Calculated properties

- quadruple perovskite Fe₄Cu₃CaO₁₂ in #204: r2SCANh total magnetic moment per formula unit 13.0 Bohr magnetons
- Fe₃GaBa₂O₈ in #143: HISS (remark: not the ground state) total magnetic moment per formula unit 15.00 Bohr magnetons
- Cu2Sc2O5 in Pna21: r2SCAN total magnetic moment per formula unit 0.00 Bohr magnetons
- Pb₃I₂Cl₄ in #166: r2SCAN+rVV10 total magnetic moment per formula unit 0.00 Bohr magnetons
- RuCoCe₂Si₂ in #115: mBEEF (remark: another spin order may be lower) total magnetic moment per formula unit 1.95 Bohr magnetons
- Ti3TaFe in C2/m: r2SCAN total magnetic moment per formula unit 0.00 Bohr magnetons
- Ni2RhAl in P4/mmm: LDA total magnetic moment per formula unit 0.00 Bohr magnetons
- SnBeAg₂S₄ in #121: HSE06 total magnetic moment per formula unit 0.00 Bohr magnetons
- CrPtO₂ in #12: PBEsol total magnetic moment per formula unit 0.00 Bohr magnetons
- RuZrSrBaO₆ in #47: WC (remark: another spin order may be lower) total magnetic moment per formula unit 1.41 Bohr magnetons
- Pa₃P₄ in #220: r2SCAN (remark: the magnetic order is undecided) total magnetic moment per formula unit 0.00 Bohr magnetons
- CuPt₂Co in #123: PBEsol+SOC (remark: other calculations of this phase find no net moment) total magnetic moment per formula unit 2.47 Bohr magnetons
- NiN₆H₁₂O₄ in #12: HSE03 total magnetic moment per formula unit 2.00 Bohr magnetons
- kotulskite (PdTe): r2SCAN total magnetic moment per formula unit 0.00 Bohr magnetons
- Sc₃BN in #164: r2SCAN (remark: the magnetic order is undecided) total magnetic moment per formula unit 0.73 Bohr magnetons
- hexagonal MnSrO₃ in #194: r2SCAN total magnetic moment per formula unit 0.00 Bohr magnetons
- MgCl2 in P42/nmc: r2SCAN+rVV10 total magnetic moment per formula unit 0.00 Bohr magnetons
- Al₂AuLi in #216: r2SCAN total magnetic moment per formula unit 0.00 Bohr magnetons
- Th3InC2 in P63/mmc: r2SCAN total magnetic moment per formula unit 0.00 Bohr magnetons
- Heusler Mn2VGa in Fm-3m: HSEsol total magnetic moment per formula unit 5.09 Bohr magnetons
- W₂ThLa₅O₁₃Cl₅ in #2: r2SCAN+rVV10 total magnetic moment per formula unit 0.00 Bohr magnetons
- CrGdPoO₆ in #163: r2SCAN total magnetic moment per formula unit 0.00 Bohr magnetons
- VRuF₈ in #13: r2SCAN+U (remark: the magnetic order is undecided) total magnetic moment per formula unit 0.00 Bohr magnetons
- L10 PdMn: MS2 total magnetic moment per formula unit 0.00 Bohr magnetons
- WMnSr₂O₆ in #14: TM (remark: not the ground state) total magnetic moment per formula unit 5.0 Bohr magnetons
- MnS in #225: LDA (VWN) (remark: not the ground state) total magnetic moment per formula unit 4.04 Bohr magnetons
- Cs2MnAuCl6 in I4/mmm: PBE total magnetic moment per formula unit 4.0 Bohr magnetons
- zinc-blende CdSe in F-43m: r2SCAN+rVV10 total magnetic moment per formula unit 0.00 Bohr magnetons
- TiFe₂PbO₆ in #146: r2SCAN total magnetic moment per formula unit 0.00 Bohr magnetons
- chalcopyrite ZnSiSb₂: r2SCAN total magnetic moment per formula unit 0.00 Bohr magnetons
- Ir₂CaBaO₈ in #5: optPBE-vdW (remark: another spin order may be lower) total magnetic moment per formula unit 2.00 Bohr magnetons
- FeCoIr3 in R3m: r2SCAN total magnetic moment per formula unit 0.9 Bohr magnetons